Simulation summary

CdHgO₂ (R3̄m, No. 166), Cd vacancy, Δμ from equilibrium with the host's decomposition products / r2SCAN with HSE06 band edges (remark: further charges may be stable) / midgap formation energy 4.63 eV
AuCuO₂ (R3̄m, No. 166) / r2SCAN meta-GGA / unit cell dimension a 3.492 Å / c-axis length 16.13 Å / density 8.554 g/cm3 / mean distance to the closest neighbouring atom 1.891 Å
Br₆In₂KLa (R3, No. 146) / r2SCAN+rVV10 / electric field gradient V_zz at K 1.35 ×10²¹ V/m² / asymmetry parameter η of the K EFG tensor 0.00 / modulus of the potassium nuclear quadrupole coupling e²Qq/h 1.97 MHz / highest K NQR frequency 0.985 MHz / electric field gradient V_zz at La 2.40 ×10²¹ V/m² / asymmetry parameter η of the La EFG tensor 0.00
barium dioxide (BaO₂) (I4₁/amd, No. 141) / DFT (PBEsol) / density 3.837 g/cm3 / unit cell dimension a 4.523 Å [measured: BaO2 (tetragonal, I4/mmm): density = 5.43 g/cm³]
Ba₃MoO₉Sn₂ (C2/m, No. 12) / r2SCAN+U / elastic shear modulus 96.6 GPa / tensile modulus 242 GPa / Poisson's ratio ν 0.25 / density 7.04 g/cm3 / hydrostatic bulk modulus 163 GPa / universal anisotropy 0.06
B₄CrV₃ (Pmm2, No. 25) / r2SCAN meta-GGA (remark: metallic, and in good metals electrons carry most of the heat) / bulk-to-shear modulus ratio 1.20 / longitudinal sound velocity v_L 10.3 km/s / sound velocity v_T (shear mode) 6.48 km/s / Debye-averaged speed of sound 7.14 km/s / θ_Debye 1030 K / κ_L,min 3.0 W/(m K)
Al₃InY₄ (P4/mmm, No. 123) / r2SCAN meta-GGA / C11 84.1 GPa / C12 55.8 GPa / C13 56.0 GPa / C33 81.6 GPa / C44 63.9 GPa / C66 64.6 GPa
GeIn₄La₃ (I4/mcm, No. 140), Tl dopant on an In site, on 1 of 16 sublattice sites / DFT (PBEsol) / substitutional energy 0.16 eV
As₃CuLa₂Ni₄ (P4̄m2, No. 115) / r2SCAN meta-GGA / ⟨V_Bader⟩(La) 20.2 Å3 / ⟨V_Bader⟩(Ni) 13.4 Å3 / ⟨V_Bader⟩(Cu) 13.8 Å3 / ⟨V_Bader⟩(As) 19.4 Å3
Ag₄S₄Si (C2, No. 5) / r2SCAN meta-GGA / minimum silicon–sulfur bond distance d_min 2.14 Å / minimum silver–sulfur bond distance d_min 2.50 Å
GaInO₅Sr₂ (Cmc2₁, No. 36), at T = 600 K / r2SCAN meta-GGA / median group speed of heat-carrying modes in the direction of best heat conduction 2.0 km/s / median lifetime of phonons carrying heat along the best-conducting direction 2.1 ps
Ga₂Se₅ (C2/m, No. 12), Se vacancy, most favourable growth environment for this defect, position 4i, (x, y, z) = (0.41, 0, 0.12) / r2SCAN+rVV10 with HSE06 band edges (remark: By its imaginary polar vibration the perfect crystal would distort at 0 K, and these numbers are for the undistorted form) / formation energy in the +2 charge state with the Fermi level at the valence band maximum 0.62 eV / formation energy in the +1 charge state with the Fermi level at the valence band maximum 0.29 eV / formation energy in the 0 charge state with the Fermi level at the valence band maximum 0.94 eV / formation energy in the -1 charge state with the Fermi level at the valence band maximum 1.88 eV / formation energy in the -2 charge state with the Fermi level at the valence band maximum 3.28 eV
CsK₂O₂Rh (I4/mmm, No. 139), +3% biaxial strain parallel to (001) / HSE06 hybrid DFT / mean atomic volume 25.0 Å³ per atom
CaO₂Sr (I4₁/amd, No. 141), Li dopant on a Ca site, optimal growth conditions for forming the defect / r2SCAN with HSE06 band edges / formation energy in the +1 charge state with the Fermi level at the valence band maximum 1.48 eV / formation energy in the 0 charge state with the Fermi level at the valence band maximum 1.62 eV / formation energy in the -1 charge state with the Fermi level at the valence band maximum 2.49 eV
Pnma SrZrO3(010) on Pm-3m BaSnO3(100) / r2SCAN+rVV10 / work of separation W_sep 3.10 J/m² / shortest interatomic distance across the interface 2.02 Å / interface dipole barrier -1.51 eV
Al₅CoCu (Cm, No. 8) / DFT (PBEsol) / DOS within ~0.2 eV of E_F 0.446 states/eV per atom / VRH shear modulus G 39.93 GPa / polycrystalline Young's modulus (Hill) 106.3 GPa / polycrystalline Poisson's ratio ν (Hill average) 0.331 / v_L (polycrystal) 6.022 km/s / v_t (polycrystal) 3.025 km/s
KLi2As (Pmmn) / HSE06+SOC / intrinsic Seebeck coefficient at 900 K -292 uV/K
Zr in place of Co at the interface of CoSi2(111) on Si(111), type B, 1.95×10¹⁴ per cm² / HSE06 hybrid DFT (remark: another sort of site lies lower; the contact is strongly strained; a lone dopant may differ; an idealized interface; the same calculation in r2SCAN failed its lab check) / energy on the Si site in the first atomic layer of CoSi₂ relative to the main interface site -2.33 eV / energy difference ΔE (Co site in the 2nd CoSi₂ atomic plane minus main interfacial site) 0.00 eV / relative energy (Co site in bulk-like CoSi₂ vs. main interface site) -0.81 eV
Ag2SeO3 (P21/c) / r2SCAN meta-GGA / electron–LO-phonon coupling constant α_e 2.62 / electron polaron stabilization energy 85 meV / m*_pol (electron) 1.6 m_0 / averaged LO-phonon energy E_LO 31 meV
Ba4Sr2N3H3 (C2/m) / DFT (PBEsol) / mean nearest-neighbour (NN) distance of barium for a coordination number of 6 2.796 Å / mean nearest-neighbour (NN) distance of strontium for a coordination number of 6 2.693 Å
AuLiSc₂ (F4̄3m, No. 216) / r2SCAN meta-GGA / mean atomic volume 18.0 Å³ per atom
Co₉LaTa₂ (R3̄m, No. 166) / r2SCAN meta-GGA / resistivity × MFP, worst axis 46.0 ×10⁻¹⁶ Ω m²
Y5Rh2Pt2 (Cmce) / r2SCAN meta-GGA / imaginary part of the interband dielectric function at 3 eV 15 / imaginary part of the interband dielectric function at 5 eV 5.8
Ba₂Ir₃Pt (C2/m, No. 12) / PET-OMat-S (machine-learned potential) / K_0 115 GPa